DFT results

* La2MoN3 (C2/m): r²SCAN cell volume V (Z = 4) 382.6 Å³
* Ac$_5$O$_{12}$Pd$_2$ (#12): r²SCAN cell volume V (38 atoms) 634.2 Å³, volume per atom 16.69 Å³
* Mg$_2$Pd$_2$Sc (#164): SCAN+rVV10 unit-cell volume 94.97 Å³, number of formula units Z 1
* AlMo$_2$W (#131): EAM (force field) unit-cell volume 132.3 Å³, number of formula units Z 2
* Ca$_3$HfN$_8$Nb$_3$ (#166): r²SCAN unit cell volume (hexagonal axes) 580.5 Å³, number of formula units Z 3
* HKSe (#160): HSE03 unit cell volume (hexagonal axes) 238.5 Å³, number of atoms in the cell 9
* NO$_3$Tl (#160): PBEsol (remark: doubtful) unit cell volume (hexagonal axes, 15 atoms) 252.3 Å³
* ordered InGa0.5Al0.5S3 (R3): r²SCAN unit cell volume (hexagonal axes) 597.7 Å³, number of atoms in the cell 30, volume per atom 19.92 Å³
* Ga$_2$O$_7$Ti$_2$ (#10): r²SCAN volume of the conventional unit cell 476.1 Å³, number of formula units Z 4
* Y3Pt2Zn (P4/mmm): r²SCAN unit cell volume 129.3 Å³, number of atoms in the cell 6
* Pt$_3$S$_2$Se$_4$ (#12): PBE+D3(BJ) cell volume V 345.0 Å³, number of formula units Z 2, volume per atom 19.17 Å³
* Cs$_2$Te$_5$Th$_2$ (#64): r2SCAN+rVV10 volume of the conventional unit cell (36 atoms) 1407 Å³
* AuBa$_4$Mg$_2$PdSn$_4$ (#44): HSE12s unit cell volume (Z = 2) 804.6 Å³, volume per atom 33.53 Å³
* K$_3$O$_6$Rb (#167): r²SCAN volume of the unit cell (hexagonal axes) 1192 Å³, number of formula units Z 6
* K$_3$S$_4$Ta (#217): r²SCAN cell volume (16 atoms) 466.6 Å³
* cubic InN: GFN1-xTB (tight binding) unit-cell volume 139.3 Å³, number of formula units Z 4
* CdHg2Zn3Se6 (Pmm2): r²SCAN cell volume V (12 atoms) 310.5 Å³, volume per atom 25.88 Å³
* BS (#164): LDA cell volume 53.72 Å³, number of atoms in the cell 4
* Ga3BP4 (Amm2): PBEsol unit-cell volume 284.8 Å³, number of formula units Z 2, volume per atom 17.80 Å³
* BaPt$_2$Zn$_3$ (#191): LDA cell volume V (6 atoms) 110.5 Å³
* Br$_2$Mg$_2$Se (#12): PBEsol+D3(BJ) volume of the conventional unit cell 226.7 Å³, number of atoms in the cell 10
* ordered In$_{0.25}$Sc$_{0.75}$N (#139): PBEsol cell volume V 185.0 Å³, number of atoms in the cell 16, volume per atom 11.56 Å³
* Al$_4$Mg (#166): PET-OMat-S (machine-learned potential) conventional cell volume (hexagonal axes, Z = 3) 263.5 Å³, volume per atom 17.57 Å³
* FeNiAs (P-62m): TPSS (remark: not the ground state; doubtful) cell volume (9 atoms) 110.9 Å³